When La4BiSe2S (space group Imma) is calculated with r²SCAN+rVV10, the states at Fermi level with spin-orbit coupling is 0.52 per eV per atom.

We ran r²SCAN on SrIr$_2$Al$_3$ (space group Cmcm) and found that its states at Fermi level with spin-orbit coupling is 0.40 per eV per atom.

We ran r²SCAN on Hf$_4$Zn$_2$Al$_5$ (space group P2/m) and found that its states at Fermi level with spin-orbit coupling is 0.42 per eV per atom and its cohesive energy with spin-orbit coupling is 4.46 eV/atom.

We ran r²SCAN on Zr4AuC2S (space group P-6m2) and found that its states at Fermi level with spin-orbit coupling is 0.58 per eV per atom.

When Hf$_2$Fe$_3$Ga$_4$ (space group Fmmm) is calculated with r²SCAN, the states at Fermi level with spin-orbit coupling is 0.34 per eV per atom.

When Zr3Bi (space group I-4) is calculated with r²SCAN, the states at Fermi level with spin-orbit coupling is 0.58 per eV per atom.

When Ba3Ir2Sn4 (space group C2/m) is calculated with r²SCAN, the states at Fermi level with spin-orbit coupling is 0.53 per eV per atom.

When TaV3C (space group Pnma) is calculated with r²SCAN, the states at Fermi level with spin-orbit coupling is 0.55 per eV per atom and the cohesive energy with spin-orbit coupling is 6.17 eV/atom.

We ran r²SCAN on BiIrS$_2$ (space group R$\bar{3}$m) and found that its states at Fermi level with spin-orbit coupling is 0.20 per eV per atom.

When Zr$_4$AuZnC$_2$ (space group P$\bar{6}$m2) is calculated with r²SCAN, the states at Fermi level with spin-orbit coupling is 0.67 per eV per atom.

We ran r²SCAN on HfTcRuSb (space group F$\bar{4}$3m) and found that its states at Fermi level with spin-orbit coupling is 0.007 per eV per atom.

When Mg$_2$Ir$_5$ZnSi$_2$ (space group P4/mbm) is calculated with r²SCAN, the states at Fermi level with spin-orbit coupling is 0.28 per eV per atom and the cohesive energy with spin-orbit coupling is 5.13 eV/atom.

When NaTi3Bi5 (space group P6/mmm) is calculated with r²SCAN+rVV10, the states at Fermi level with spin-orbit coupling is 0.57 per eV per atom.

When SrLa$_4$Au$_5$ (space group P4/mmm) is calculated with r²SCAN, the states at Fermi level with spin-orbit coupling is 0.70 per eV per atom.

When Cu$_4$BiP$_{10}$ (space group R3m) is calculated with r²SCAN, the states at Fermi level with spin-orbit coupling is 0.22 per eV per atom.

When CsRuIrAs$_2$ (space group I$\bar{4}$m2) is calculated with r²SCAN, the states at Fermi level with spin-orbit coupling is 0.24 per eV per atom.